{"formula": "trigonal Cu2ScCrO4", "sg": "P-3m1, no. 164", "xc": "r2SCAN+U", "energy above the ground-state hull [meV/atom]": 32, "D_calc [g/cm3]": 5.05}
{"formula": "monoclinic Sn2GeTe3", "sg": "Pm, no. 6", "xc": "r2SCAN+rVV10", "energy above the ground-state hull [meV/atom]": 24, "atomization energy per atom [eV/atom]": 3.27, "D_calc [g/cm3]": 6.25, "DFT+SOC formation energy [eV/atom]": -0.178}
{"formula": "trigonal Cs3Ag2NpBr9", "sg": "P-3m1, no. 164", "xc": "r2SCAN+rVV10", "energy above the ground-state hull [meV/atom]": 29, "atomization energy per atom [eV/atom]": 3.32, "D_calc [g/cm3]": 5.00, "DFT+SOC formation energy [eV/atom]": -1.522}
{"formula": "rhombohedral Cd5TeS4", "sg": "R3m, no. 160", "xc": "r2SCAN+rVV10", "energy above the ground-state hull [meV/atom]": 33, "atomization energy per atom [eV/atom]": 2.84, "D_calc [g/cm3]": 5.08, "DFT+SOC formation energy [eV/atom]": -0.696}
{"formula": "monoclinic Ca2La2MgTi3O12", "sg": "P21/c, no. 14", "xc": "r2SCAN", "energy above the ground-state hull [meV/atom]": 23, "atomization energy per atom [eV/atom]": 6.58, "D_calc [g/cm3]": 5.10}
{"formula": "monoclinic BiGa2BO6", "sg": "C2/c, no. 15", "xc": "r2SCAN", "energy above the ground-state hull [meV/atom]": 83, "atomization energy per atom [eV/atom]": 5.07, "D_calc [g/cm3]": 6.26, "DFT+SOC formation energy [eV/atom]": -1.901}
{"formula": "monoclinic NaPbCuS2", "sg": "P2/c, no. 13", "xc": "r2SCAN", "energy above the ground-state hull [meV/atom]": 64, "atomization energy per atom [eV/atom]": 3.43, "D_calc [g/cm3]": 4.93, "DFT+SOC formation energy [eV/atom]": -0.640}
{"formula": "trigonal Cs2CeYSe4", "sg": "P-3m1, no. 164", "xc": "r2SCAN+rVV10", "energy above the ground-state hull [meV/atom]": 5, "atomization energy per atom [eV/atom]": 4.66, "D_calc [g/cm3]": 5.05}
{"formula": "triclinic C12H9Br2IN2Zn", "sg": "P-1, no. 2", "xc": "r2SCAN+rVV10", "energy above the ground-state hull [meV/atom]": 246, "atomization energy per atom [eV/atom]": 4.87, "D_calc [g/cm3]": 2.53, "DFT+SOC formation energy [eV/atom]": -0.081}
{"formula": "monoclinic CaZnSiO4·H2O", "sg": "Cc, no. 9", "xc": "r2SCAN", "energy above the ground-state hull [meV/atom]": 0.0, "atomization energy per atom [eV/atom]": 5.00, "D_calc [g/cm3]": 3.35, "experimental value": "density = 3.33 g/cm³ (clinohedrite, measured specific gravity)"}
{"formula": "monoclinic C4H8Cl2O", "sg": "C2/c, no. 15", "xc": "r2SCAN+rVV10", "energy above the ground-state hull [meV/atom]": 156, "atomization energy per atom [eV/atom]": 4.00, "D_calc [g/cm3]": 1.41}
{"formula": "orthorhombic YMo2F11", "sg": "Ibam, no. 72", "xc": "r2SCAN+U", "energy above the ground-state hull [meV/atom]": 6, "D_calc [g/cm3]": 4.20}
{"formula": "monoclinic NaAl2O2(PO4)", "sg": "C2/c, no. 15", "xc": "r2SCAN", "energy above the ground-state hull [meV/atom]": 41, "atomization energy per atom [eV/atom]": 5.73, "D_calc [g/cm3]": 2.93}
{"formula": "NpOBr4", "sg": "I4/m", "xc": "r2SCAN+rVV10", "energy above the ground-state hull [meV/atom]": 60, "atomization energy per atom [eV/atom]": 3.81, "D_calc [g/cm3]": 5.33, "DFT+SOC formation energy [eV/atom]": -1.575}
{"formula": "monoclinic Na2CeCrSe4", "sg": "P2/m, no. 10", "xc": "r2SCAN", "energy above the ground-state hull [meV/atom]": 91, "atomization energy per atom [eV/atom]": 3.92, "D_calc [g/cm3]": 4.72}
{"formula": "cubic PdF2", "sg": "Pa-3, no. 205", "xc": "r2SCAN", "energy above the ground-state hull [meV/atom]": 0.0, "atomization energy per atom [eV/atom]": 3.37, "D_calc [g/cm3]": 6.33, "experimental value": "PdF2 (phase not stated): cohesive energy = 3.46 eV per atom (heats of formation); PdF2 (tetragonal, P42/mnm): density = 5.8 g/cm³"}